We ran DFT (r2SCAN) on ZrCuGe [Pnma] and found that its unscreened plasma energy ħω_pl is 3.1 eV, its ⟨v_F²⟩^(1/2) is 0.39 ×10⁶ m/s, its ω_log is 18 meV, its Allen–Dynes root-mean-square phonon frequency ω2 is 20 meV, its electron-phonon coupling constant λ times mean square phonon energy is 110 meV² and its λ-weighted median phonon energy is 18 meV.
We ran DFT (r2SCAN) on LiEuBO3 [C2/m] and found that its modulus of the boron nuclear quadrupole coupling e²Qq/h is 2.47 MHz and its highest B NQR frequency is 1.24 MHz.
When ScFe2GaC [Cmcm, no. 63] is calculated with DFT (r2SCAN), the 11 component of the elastic stiffness tensor in Voigt notation is 170 GPa, the 12 component of the elastic stiffness tensor in Voigt notation is 115 GPa, the 13 component of the elastic stiffness tensor in Voigt notation is 109 GPa, the 22 component of the elastic stiffness tensor in Voigt notation is 181 GPa, the 23 component of the elastic stiffness tensor in Voigt notation is 82.0 GPa and the 33 component of the elastic stiffness tensor in Voigt notation is 263 GPa.
We ran DFT (r2SCAN) on Ta2Nb5Pt [I4/mmm, no. 139] and found that its unscreened free-carrier plasma energy ħω_p is 5.25 eV, its lowest unscreened intraband plasma energy over electric-field directions is 4.41 eV, its lowest bulk plasmon energy is 14.09 eV, its −ε′/ε″ (633 nm) is 0.37, its solar absorptance of an opaque sample is 31 % and its light transmittance τv of a 10 nm layer is 17 %.
When K2NaInI4 [P2/m, no. 10] (uniaxially strained by +1.5% along [010], zero transverse strain) is calculated with DFT (r2SCAN), the ⟨dNN⟩ is 3.414 Å, the distance from sodium to the closest atom in its first coordination shell is 3.331 Å and the maximum distance from Na to its first-shell neighbors is 3.388 Å.
We ran DFT (r2SCAN) on RbO2H2F [P-421m, no. 113] (remark: without LO-TO splitting) and found that its ω_max(Γ) is 3162 1/cm.
When HfPt6Cu5 [Cmmm, no. 65] is calculated with DFT (r2SCAN), the unscreened free-carrier plasma energy ħω_p is 5.41 eV, the lowest unscreened intraband plasma energy over electric-field directions is 4.98 eV, the −ε′/ε″ (633 nm) is 0.21, the solar absorptance of an opaque sample is 37 %, the light transmittance τv of a 10 nm layer is 24 % and the width of the hyperbolic frequency range is 0.00 eV.
When Sr(PF6)Cl [R3m, no. 160] is calculated with hybrid DFT (HSE06), the theoretical bandgap is 6.99 eV.
When Ca3LuTi4O12 [Pm] is calculated with r²SCAN+U, the principal EFG component Vzz at the Lu site is -13.3 ×10²¹ V/m², the quadrupole asymmetry parameter for lutetium is 0.25, the modulus of the lutetium nuclear quadrupole coupling e²Qq/h is 1124 MHz and the highest Lu NQR frequency is 239 MHz.
We ran HSE06 + SOC on holes in the valence band of ordered Hg0.5Zn0.5Te [I-42d, no. 122] and found that its maximum PF/τ at 300 K is 5.2 ×10¹⁰ W/(m K² s), its maximum PF/τ at 600 K is 15 ×10¹⁰ W/(m K² s) and its maximum PF/τ at 900 K is 27 ×10¹⁰ W/(m K² s).
When AgZnIn [P3m1, no. 156] is calculated with DFT (r2SCAN), the width of the hyperbolic frequency range is 0.00 eV and the average interband contribution to Im(ε) in the 800–2500 nm range is 42.
When a missing Cu atom in Cu2InAlS4 [I-42m, no. 121] is calculated with DD-RSH-CAM, the (−1/0) charge transition level above the VBM is 0.14 eV and the (−1/0) charge transition level below the CBM is 2.27 eV.
We ran r²SCAN+rVV10 with HSE06 band edges on magnesium germanide (111) (Fm-3m) with an AgCu2PS4(110) (Pmn21) overlayer and found that its VBM of AgCu2PS4 relative to Mg2Ge is -1.66 eV and its CBM of AgCu2PS4 relative to Mg2Ge is 0.42 eV.
We ran r²SCAN+U on AgMnCl3 [R-3, no. 148] and found that its Néel temperature is 10 K, its mean-field ordering temperature is 17 K, its ΘCW is 7.8 K, its bandwidth of spin-wave excitations is 3.7 meV, its fastest spin-wave speed is 0.45 km/s and its smallest spin wave velocity is 0.26 km/s.
When Ag2SnTeS2 [Imm2, no. 44] is calculated with r²SCAN + SOC (remark: The undoped crystal's own electrons and holes change the coefficient by 10 μV/K or more up to 10¹⁹ per cm³ at 600 K and up to 10¹⁹ at 900 K, and the second set's often at heavier doping and lower temperature too. Those values, of which some even have their sign reversed, hang on the gap, and on giving electrons and holes the same relaxation time. r2SCAN usually makes a gap too narrow. HSE06 gives these bands a gap of 0.94 eV), the thermopower S (undoped, T = 300 K) is -353 μV K⁻¹, the thermopower S (undoped, T = 600 K) is -187 μV K⁻¹ and the thermopower S (undoped, T = 900 K) is -137 μV K⁻¹.
We ran r²SCAN+rVV10 shifted to the HSE06 gap on RbCuNpSe3 [Cmcm, no. 63] and found that its theoretical E_onset − Eg is 0.21 eV, its direct-transition absorption onset at α = 10 × 10⁴ cm⁻¹ is 2.24 eV, its absorption coefficient at 589 nm from direct transitions is 1.0 per μm and its ideal solar cell efficiency for a 0.5 μm thick absorber with direct absorption only is 19.3 %.